Computed values

## HgGaAlSiAs4 (I-4), temperature: 300, grain: 50
Boltzmann equation in r2SCAN+rVV10 results
mean lattice thermal conductivity at 300 K by the Boltzmann equation in r2SCAN: 6.95 W/(m K)
lattice thermal conductivity in its worst direction at 300 K by the Boltzmann equation in r2SCAN: 6.53 W/(m K)
ratio of the best direction's lattice thermal conductivity to the worst's at 300 K by the Boltzmann equation in r2SCAN: 1.10
mean width of the phonons, as a share of their frequency, at 300 K by the Boltzmann equation in r2SCAN: 0.86 %
share of the lattice thermal conductivity that is tunnelling between modes at 300 K by the Boltzmann equation in r2SCAN: 1.01 %
mean lattice thermal conductivity in r2SCAN with dispersion forces at 300 K in grains of 50 nm: 2.7 W/(m K)

## VRhPt (C2/m)
r2SCAN meta-GGA results
states at Fermi level with spin-orbit coupling: 0.57 per eV per atom
cohesive energy with spin-orbit coupling: 5.52 eV/atom

## Ga2Ti8C3N3 (P-3m1, trigonal)
r2SCAN meta-GGA results
reflectance (450 nm): 47 %
reflectance (550 nm): 54 %
reflectance (633 nm): 61 %
reflectance (650 nm): 60 %

## potassium barium bismuth selenide (KBa7Bi3Se3) (R3, rhombohedral), point defect V_Se^0
r2SCAN meta-GGA results
change of the net moment by a vacancy: 0.00 μB